Simulation summary

According to r2SCAN + SOC, electron carriers in hexagonal In₂BP₃O₁₂ (#176) has a Seebeck coefficient at 900 K and a carrier concentration of 1e+18 cm⁻³ of -564 μV/K, a Seebeck coefficient at 900 K and a carrier concentration of 1e+19 cm⁻³ of -367 μV/K and a Seebeck coefficient at 900 K and a carrier concentration of 1e+20 cm⁻³ of -181 μV/K.
At the r2SCAN + SOC level, electron carriers in triclinic barium cadmium pyrophosphate (#2) shows a Seebeck coefficient at 900 K and a carrier concentration of 1e+18 cm⁻³ of -570 μV/K, a Seebeck coefficient at 900 K and a carrier concentration of 1e+19 cm⁻³ of -373 μV/K, a Seebeck coefficient at 900 K and a carrier concentration of 1e+20 cm⁻³ of -188 μV/K and a Seebeck coefficient at 900 K and a carrier concentration of 1e+21 cm⁻³ of -55 μV/K.